Calculated properties

## tetragonal TiW intermetallic (space group P4/mmm, No. 123)
DFT (r2SCAN) results
remark: doubtful; another spin order may be lower
total spin moment: 0.74 μB/formula unit